HfLaMnO5 in Cc by r2SCAN+U → total spin moment per formula unit 4.0 μB
La7GaNb24O72 in P1 by PBEsol → total spin moment per formula unit 0.00 μB
herbertsmithite (Cl2Cu3H6O6Zn) by r2SCAN+rVV10 (remark: the magnetic order is undecided) → total spin moment per formula unit 0.00 μB
Mn2GaBi3 in P-4m2 by MS1 (remark: another spin order may be lower) → total spin moment per formula unit 7.61 μB
As4Cu4S3SeSi4 in Pm by HSE06 → total spin moment per formula unit 0.00 μB
CrGa6LaSm in F-43m by LDA (remark: another spin order may be lower) → total spin moment per formula unit 7.46 μB
BaCu3NbO5 in P2221 by r2SCAN → total spin moment per formula unit 0.00 μB
Mo2O5Zr in P-1 by r2SCAN → total spin moment per formula unit 0.01 μB
Na2NiSnO4 in P2/m by r2SCAN+U → total spin moment per formula unit 0.00 μB
Ca6N in P-3m1 by r2SCAN+rVV10 → total spin moment per formula unit 0.29 μB
Cl6KNpPb in P-31c by r2SCAN+U → total spin moment per formula unit 4.00 μB
BrF5 in I4 by r2SCAN+rVV10 → total spin moment per formula unit 0.00 μB
Y2Ir6B in Fm-3m by r2SCAN → total spin moment per formula unit 0.00 μB
InRh2Sc6 in Immm by r2SCAN → total spin moment per formula unit 0.39 μB
D019 Fe3Sn in P63/mmc by PBEsol → total spin moment per formula unit 6.57 μB
Ba2F6Fe in I4/mmm by r2SCAN (remark: other calculations of this phase find no net moment) → total spin moment per formula unit 4.00 μB